Simulation summary

* LuLi2Ag3 (space group P-3m1): DFT-PBEsol unit cell volume 106.2 Å³, number of atoms in the cell 6, volume per atom 17.70 Å³
* rhombohedral Pd₃Se₂ (space group R32): DFT-r2SCAN unit cell volume (hexagonal axes, 15 atoms) 285.5 Å³
* cubic indium germanate (space group Fd3̄m): DFT-r2SCAN unit cell volume 923.1 Å³, number of atoms in the cell 88
* trigonal CaCd₂Sb₂ (space group P3̄m1): DFT-r2SCAN unit cell volume (5 atoms) 144.7 Å³
* tetragonal Al₂AuCaGa (space group I4mm): PET-OMat-S (machine-learned potential) unit cell volume (Z = 2) 201.1 Å³, volume per atom 20.11 Å³
* orthorhombic Br₅CsMgRb₂ (space group Immm): DFT-PBEsol unit cell volume 648.9 Å³, number of atoms in the cell 18, volume per atom 36.05 Å³
* orthorhombic BaCaMg₄P₄ (space group Cmmm): BEEF-vdW unit cell volume 462.5 Å³, number of formula units Z 2
* rhombohedral Ag₃Cl₈Cu (space group R3̄m): PET-MAD-S 1.6 (machine-learned potential) unit cell volume (hexagonal axes, 36 atoms) 764.1 Å³, volume per atom 21.22 Å³
* Y3AlAs4 (space group R3m): WC unit cell volume (hexagonal axes, 24 atoms) 721.6 Å³
* triclinic MnO₅V₃ (space group P1̄): r2SCAN+U unit cell volume 194.6 Å³, number of formula units Z 2
* InGaAlAs3 (space group P3m1): PET-MAD-S 1.6 (machine-learned potential) unit cell volume 296.4 Å³, number of formula units Z 2
* Ga3AlSb2As2 (space group Cm): DFT-PBE unit cell volume (16 atoms) 431.8 Å³
* hexagonal BaO₄Sn₃ (space group P6̄2c): DFT-r2SCAN unit cell volume (16 atoms) 311.8 Å³
* orthorhombic Ag₂Cu₂Rh₃ (space group Amm2): DFT-PBEsol unit cell volume (28 atoms) 388.2 Å³
* rhombohedral Ni₂Sb₂SrTi (space group R3m): PET-OMat-S (machine-learned potential) unit cell volume (hexagonal axes, Z = 3) 388.6 Å³, volume per atom 21.59 Å³
* monoclinic Te₂₀Tm₁₃ (space group P2/m): DFT-r2SCAN unit cell volume (Z = 1) 1122 Å³, volume per atom 33.99 Å³